At the HSE06 level, cubic AuRu4Ta (F-43m, no. 216) shows a unit cell volume (24 atoms) of 361.7 Å³ and a volume per atom of 15.07 Å³.
According to PET-OMAD-S (machine-learned potential), monoclinic Mg3Pb4Se7 (C2/m, no. 12) has a unit cell volume of 700.4 Å³ and a number of formula units Z of 2.
At the PBE level, rhombohedral ordered Ga0.75Al0.25P (R3m, no. 160) shows a unit cell volume (hexagonal axes) of 509.3 Å³ and a number of atoms in the cell of 24.
At the r2SCAN level, monoclinic C3Mn2U2 (C2/m, no. 12) shows a unit-cell volume (14 atoms) of 169.8 Å³ and a volume per atom of 12.13 Å³.
At the PBEsol level, CaLaRh2 (P4/mmm) shows a cell volume V (Z = 1) of 82.84 Å³ and a volume per atom of 20.71 Å³.
At the MACE-MPA-0 (machine-learned potential) level, monoclinic AlAs2FeO6 (C2/m, no. 12) shows a unit-cell volume (Z = 2) of 238.3 Å³.
According to SevenNet-0 (machine-learned potential), WMoN2 (P-3m1) has a unit cell volume of 41.17 Å³ and a number of atoms in the cell of 4.
At the RPBE+D3 level, cubic elemental tin (Pm-3m, no. 221) shows a unit-cell volume (1 atom) of 29.20 Å³.
At the LDA level, A15 Mo3Si (Pm-3n) shows a unit cell volume (8 atoms) of 112.5 Å³.
According to PBEsol, trigonal Al2As3In (P3m1, no. 156) has a unit cell volume of 147.6 Å³, a number of atoms in the cell of 6 and a volume per atom of 24.59 Å³.
At the revTPSS level, hexagonal PRhTi (P-62m, no. 189) shows a unit cell volume (Z = 3) of 121.9 Å³.
According to PBEsol, TiGeO4 (Cmmm) has a conventional cell volume (12 atoms) of 119.1 Å³ and a volume per atom of 9.927 Å³.
At the PBEsol level, IrRh2 (P-3m1) shows a unit cell volume (Z = 1) of 41.05 Å³.
According to r2SCAN, MoTi8 (I4/mmm) has a unit-cell volume of 305.5 Å³ and a number of atoms in the cell of 18.
At the PBEsol level, monoclinic F6SrZn2 (C2/m, no. 12) shows a cell volume (Z = 2) of 263.1 Å³.
According to SevenNet-l3i5 (machine-learned potential), CuAsO (Pnma) has a cell volume V (12 atoms) of 178.3 Å³.